Computed values

compound; space group; system; theory; remark; specific surface energy [J/m^2]; measured
YPSe3S; #2; (010) surface, Se termination above Se and PSe; r²SCAN+rVV10; -; 0.3; -
Ga3OBr5; #2; (010) surface; r²SCAN+rVV10; -; 0.1; -
In2AsSe; P4/mmm; (110) surface; r²SCAN; -; 0.3; -
WCo2Pt; #119; (100) surface, 5.5-Å-thick slab; SevenNet-l3i5 (machine-learned potential); -; 2.9; -
Y8RuCu2; C2/m; (100) surface, 8.1 Å film; r²SCAN+D3(BJ)-ATM; -; 1.4; -
PbSnSSe; #160; (11-20) surface, 8.4-Å-thick slab; LDA; doubtful: it includes the strain energy of another functional's geometry; 0.5; -
Pb2TiGeO6; Fm-3m; (211) surface; r²SCAN; -; 0.7; -
Sc2TiO5; Cmcm; (023) surface; r²SCAN; -; 1.1; -
Ca2MgTeO6; P21/c; (10-2) surface; r²SCAN; -; 1.5; -
Sc11Ru4; Fm-3m; (100) surface; r²SCAN; -; 1.6; -
GdSnO; #129; (101) surface, Sn termination above O; r²SCAN; -; 0.8; -
MgSi10C10; #160; (0001) surface; r²SCAN; may be polar; 1.6; -
Ni4Pt; I4/m; (121) surface, ending in Ni4Pt over Ni4Pt; r²SCAN; -; 1.9; -
TiTa2W2B4C3; #187; (11-20) surface; r²SCAN; -; 3.6; -
Hf6PtAl2; P-62m; (0001) surface; r²SCAN; -; 2.1; -
TiTa5C3; #12; (001) surface; r²SCAN; -; 2.9; -
Ba2BS6; #14; (001) surface, Ba termination above S and S; r²SCAN+rVV10; -; 0.5; -
AgZnF5; #15; (20-1) surface; r²SCAN; -; 0.4; -
CoAlSi; #11; (010) surface, CoAlSi termination above CoAlSi; r²SCAN; -; 1.7; -
Al17O21N3; P1; (1-11) surface; r²SCAN; -; 2.0; -
Ba3Sr2Ge2N6; #15; (112) surface; r²SCAN; -; 0.8; -
InGaSSe; #10; (100) surface, 14.2-Å-thick slab; HISS; doubtful: it includes the strain energy of another functional's geometry; 0.9; -
fcc copper; -; (111) surface; GGA-PBEsol; -; 1.7; Cu (Fm-3m): mean surface energy = 1.72 J/m² (polycrystal)
Ru5Rh; #155; (10-10) surface, 5.4-Å-thick slab; GGA-PBEsol; -; 3.7; -